Simulation summary

C₁₂H₁₈N₈O₂ [No. 2] | r²SCAN+rVV10 shifted to the HSE06 gap | refractive index at 589 nm (at 24° from b): 1.52 | refractive index at 589 nm (at 31° from c): 1.75 | refractive index at 589 nm (at 40° from a): 1.90
B1 C1 Li1 [No. 194] | r²SCAN+rVV10 | net moment: 0.00 μB/atom
GeO₂(101̄0) [P3₁21] grown on BaTiSi₃O₉(112̄0) [P6̄c2] | r²SCAN+rVV10 | shortest distance across: 1.59 Å
Cd1 Co2 In2 Mg1 Ni2 [No. 115], under 4 GPa | MS-PBEl | density of states within about 0.2 eV of the Fermi level: 0.480 states/eV per atom | spin polarisation near the Fermi level: -17.96 % | largest spin moment on one atom: 1.378 μB
C₁₈H₆S₃ [No. 4] | r²SCAN+rVV10 | volume: 11.0 Å³/atom
scandium gallium oxide Sc₉Ga₃O₂ [No. 164], Al_Ga defect (site 2 of 2), 1 out of 6 | DFT-r2SCAN | lattice constant a: 6.168 Å | lattice constant c: 7.577 Å | mean distance from the doped site to its 12 nearest neighbours: 3.090 Å | change in volume per atom: 0.505 %
B1 Ba1 La1 S4 [No. 12] | DFT-r2SCAN | density: 3.993 g/cm³ | mean distance to the nearest neighbour: 2.312 Å | lattice constant a: 14.57 Å | lattice constant b: 6.217 Å | lattice constant c: 7.770 Å | β of the conventional cell: 101.0 °
ZrS₃(001) [P2₁/m] with a Cu(110) [Fm3̄m] overlayer | r²SCAN+rVV10 with HSE06 band edges (remark: this method failed a lab check: a barrier's change between two metals on one substrate) | electron barrier: 0.529 eV | hole barrier: 1.44 eV
Sc3MnAl3Si2 [P-62m] | SevenNet-0 (machine-learned potential) (remark: not the ground state) | elastic constant C44: 54.40 GPa | Poisson's ratio (Hill average): 0.328 | longitudinal speed of sound in a polycrystal: 6.610 km/s | transverse speed of sound in a polycrystal: 3.342 km/s | elastic Debye temperature: 435.9 K
ScTiAs2 [R-3m] | DFT-r2SCAN | absorption of a small sphere in water (400 to 700 nm): 13 μm²/μm³ | absorption of a small sphere in water (700 to 1350 nm): 7.5 μm²/μm³
geikielite (MgTiO₃), (101̄4) facet | DFT-r2SCAN | surface ionization energy: 7.20 eV
quaternary Heusler MnFeCoSi | DFT-r2SCAN | highest phonon frequency: 371 cm-1 | mean phonon frequency: 262 cm-1 | Debye temperature of the mean phonon frequency: 503 K | widest phonon gap: 10 cm-1 | zero point energy: 48.8 meV/atom | isochoric specific heat at 298 K: 0.439 J/(g K)